First-principles data

MgGa2SnAs4 (space group No. 121), gallium-site silicon (SiGa) by HSE06 => E(1+/0) - E_VBM 1.17 eV, donor ionization energy (1+/0) 0.00 eV
Zn5Te4S (space group Imm2), F on Te's site, site 4d at 0 0.3 0.29 by r2SCAN+rVV10 with HSE06 band edges => E(1+/1-) - E_VBM 1.11 eV, E_CBM - E(1+/1-) 0.85 eV
SrCuAs (space group No. 194), arsenic self-interstitial (As_i) by r2SCAN with HSE06 band edges (remark: further charges may be stable) => acceptor ionization energy (0/1-) 0.01 eV, E_CBM - E(0/1-) 0.53 eV
α-SnS (space group No. 62), tin-site lithium (LiSn) by HSE06 => acceptor ionization energy (0/1-) 0.00 eV, E_CBM - E(0/1-) 1.18 eV
HgBeTe2 (space group No. 122), tellurium-on-mercury antisite defect (TeHg) by HSE06 => E(2+/1+) - E_VBM 0.08 eV, E_CBM - E(2+/1+) 1.82 eV, E(1+/0) - E_VBM 0.36 eV, donor ionization energy (1+/0) 1.55 eV, acceptor ionization energy (0/1-) 1.43 eV, E_CBM - E(0/1-) 0.47 eV
SrZnPF (space group No. 129), strontium-site lanthanum (LaSr) by r2SCAN with HSE06 band edges (remark: further charges may be stable) => E(1+/0) - E_VBM 1.70 eV, donor ionization energy (1+/0) 0.02 eV
Mg4Sb2O9 (space group No. 165), vacant oxygen site (VO), 6f position, fractional coordinates 0.29, 0, 0.25 by DD-RSH-CAM => E(1-/2-) - E_VBM 6.61 eV
Cu2ZnSiS4 (space group Pmn21), interstitial H by HSE06 => E(1+/1-) - E_VBM 1.12 eV, E_CBM - E(1+/1-) 1.54 eV